{"formula": "Mo2RhAl", "sg": "P4/mmm, No. 123", "xc": "HSE06", "volume of the conventional unit cell [Å³]": 58.26, "number of atoms in the cell": 4}
{"formula": "anti-NiAs-type NbN", "xc": "rev-vdW-DF2", "volume of the unit cell (Z = 2) [Å³]": 43.89}
{"formula": "TlInB2O6", "sg": "R-3, No. 148", "xc": "r²SCAN", "conventional cell volume (hexagonal axes, Z = 3) [Å³]": 331.1, "volume per atom [Å³]": 11.04}
{"formula": "NaAgGa2S4", "sg": "I-42m, No. 121", "xc": "PBEsol", "unit cell volume [Å³]": 352.0, "number of formula units Z": 2}
{"formula": "Ta3Ru3Pd2", "sg": "Pmmm", "xc": "PET-OMat-S (machine-learned potential)", "unit cell volume (8 atoms) [Å³]": 125.0}
{"formula": "GaB3Sb2As2", "sg": "Cm, No. 8", "xc": "PET-OMAD-S (machine-learned potential)", "unit cell volume [Å³]": 283.0, "number of atoms in the cell": 16}
{"formula": "MoPt2-type CrNi2", "sg": "Immm, No. 71", "xc": "LDA", "volume of the conventional unit cell [Å³]": 61.09, "number of atoms in the cell": 6}
{"formula": "EuAgSF", "sg": "P4/nmm, No. 129", "xc": "PBEsol", "cell volume V [Å³]": 140.0, "number of atoms in the cell": 8}
{"formula": "SrNi5As3", "sg": "Cmcm, No. 63", "xc": "PBE", "volume of the conventional unit cell [Å³]": 552.6, "number of formula units Z": 4}
{"formula": "MgZr2N3", "sg": "P-3m1, No. 164", "xc": "r²SCAN", "unit cell volume (Z = 1) [Å³]": 69.78, "volume per atom [Å³]": 11.63}
{"formula": "Nb2Se3", "sg": "P21/m, No. 11", "xc": "r²SCAN", "conventional cell volume [Å³]": 206.5, "number of formula units Z": 2}
{"formula": "Ti4SiC2S", "sg": "P-6m2, No. 187", "xc": "PBEsol", "unit cell volume [Å³]": 98.90, "number of formula units Z": 1}
{"formula": "Si2CGe", "sg": "Pmn21, No. 31", "xc": "PBE", "unit cell volume (8 atoms) [Å³]": 126.8}
{"formula": "Ba2TlTaO6", "sg": "Fm-3m, No. 225", "xc": "PBEsol", "unit cell volume (40 atoms) [Å³]": 591.8}
{"formula": "Cs3PdO2", "sg": "P42/mnm", "xc": "r²SCAN", "unit-cell volume [Å³]": 347.4, "number of atoms in the cell": 12}
{"formula": "Zn2CdO3", "sg": "Immm, No. 71", "xc": "SCAN+rVV10", "volume of the unit cell (12 atoms) [Å³]": 129.9, "volume per atom [Å³]": 10.82}
{"formula": "Pd6CuZn2", "sg": "Fmmm", "xc": "PBEsol", "unit-cell volume (36 atoms) [Å³]": 497.1, "volume per atom [Å³]": 13.81}
{"formula": "ordered W0.75Mo0.25Si2", "sg": "Cmmm, No. 65", "xc": "PBEsol", "conventional cell volume [Å³]": 320.6, "number of atoms in the cell": 24}
{"formula": "Mo4GeC2P", "sg": "P-6m2", "xc": "rVV10", "unit cell volume (Z = 1) [Å³]": 107.3}
{"formula": "ordered SnS1.5Te0.25Se0.25", "sg": "P3m1, No. 156", "xc": "optPBE-vdW", "volume of the unit cell (12 atoms) [Å³]": 313.1}
{"formula": "LiSrAlP2", "sg": "P21/c, No. 14", "xc": "PBE", "cell volume V (Z = 4) [Å³]": 425.0}
{"formula": "NiAuSb2", "sg": "Pnnm, No. 58", "xc": "r²SCAN", "volume of the conventional unit cell [Å³]": 165.0, "number of formula units Z": 2, "volume per atom [Å³]": 20.62}
{"formula": "AcSn2Br7", "sg": "P21, No. 4", "xc": "r2SCAN+rVV10", "cell volume (Z = 2) [Å³]": 700.4}
{"formula": "Ag2HfSiO5", "sg": "Fmmm, No. 69", "xc": "r²SCAN", "volume of the conventional unit cell (144 atoms) [Å³]": 1826}